Calculated properties

According to DFT (r2SCAN), K2CdSnS4 (space group I-42m) (+1.5% biaxial strain in the (110) plane) has a strain along the (110) plane normal of -0.984 %.